| Formula | Symmetry | Method | Vibrational free energy (50 K) [meV/atom] | Vibrational free energy (100 K) [meV/atom] | Vibrational free energy (200 K) [meV/atom] | Vibrational free energy (298 K) [meV/atom] | Vibrational free energy (600 K) [meV/atom] | Vibrational free energy (1000 K) [meV/atom] |
|---|---|---|---|---|---|---|---|---|
| BiSe₂ | C2/m, monoclinic | r2SCAN+rVV10 | 19 | 11 | -18 | -59 | -230 | -516 |
| Mn11Pd21 | P4/mmm | r2SCAN | 27 | 23 | 3 | -28 | -168 | -413 |